Computed values

According to SevenNet-l3i5 (machine-learned potential), Sr2TiRuO6 (space group P4/mbm) has a conventional cell volume (Z = 2) of 246.8 Å³.
According to r2SCAN meta-GGA, intermetallic Co8IrPt23 (space group P4/mmm) has a unit-cell volume of 457.6 Å³ and a number of atoms in the cell of 32.